Formula	Functional	Remark	Electron barrier [eV]	Hole barrier [eV]
TaRh₃/3C-SiC(100) metal-semiconductor junction	r²SCAN with HSE06 band edges	this method failed its lab check	0.70	1.53
BeTe(100) [F4̄3m] contacted by MoN(101̄0) [P6₃mc]	r²SCAN+rVV10 with HSE06 band edges	this method failed a lab check: a barrier's change between two metals on one substrate	1.79	0.591
Tb on SiGe(001)	r²SCAN with HSE06 band edges	4f levels left out	0.364	0.671
Sc₅Si₃/Si(111) metal-semiconductor junction	r²SCAN with HSE06 band edges	-	0.167	0.952